{"formula": "AlGa2N3", "sg": "#156", "xc": "r2SCAN", "cell volume V [Å³]": 66.34, "number of formula units Z": 1}
{"formula": "Yb2Ni12P7", "sg": "#174", "xc": "HSE06+D3", "cell volume V [Å³]": 241.9, "number of atoms in the cell": 21, "volume per atom [Å³]": 11.52}
{"formula": "TiVC2", "sg": "#12", "xc": "r2SCAN", "cell volume V (16 atoms) [Å³]": 151.5}
{"formula": "Hf4ZnC2Bi2", "sg": "#160", "xc": "r2SCAN", "cell volume V (hexagonal axes) [Å³]": 532.4, "number of atoms in the cell": 27}
{"formula": "Cs2KV2F7", "sg": "#139", "xc": "r2SCAN+U", "cell volume V (24 atoms) [Å³]": 408.2}
{"formula": "TiPt4S4Se6", "sg": "#156", "xc": "r2SCAN+D3(BJ)", "cell volume V [Å³]": 306.5, "number of formula units Z": 1, "volume per atom [Å³]": 20.43}
{"formula": "FePdB2", "sg": "#26", "xc": "PBE", "cell volume V (Z = 2) [Å³]": 73.74, "volume per atom [Å³]": 9.217}
{"formula": "Li2SrNb2O7", "sg": "#139", "xc": "MACE-MPA-0 (machine-learned potential)", "cell volume V [Å³]": 298.7, "number of formula units Z": 2}
{"formula": "B2 PdCu", "xc": "MEAM (force field)", "cell volume V [Å³]": 25.41, "number of formula units Z": 1, "volume per atom [Å³]": 12.70}
{"formula": "MoIr2Ga", "sg": "#123", "xc": "PET-OMat-S (machine-learned potential)", "cell volume V (4 atoms) [Å³]": 58.53, "volume per atom [Å³]": 14.63}
{"formula": "In5NP3As", "sg": "#44", "xc": "r2SCAN", "cell volume V (Z = 2) [Å³]": 476.9, "volume per atom [Å³]": 23.85}
{"formula": "Sc5Co4Sb", "sg": "#123", "xc": "HSE06", "remark": "doubtful: it relaxed to a cell whose proportions differ from the given one's by over 8%", "cell volume V (Z = 1) [Å³]": 178.9}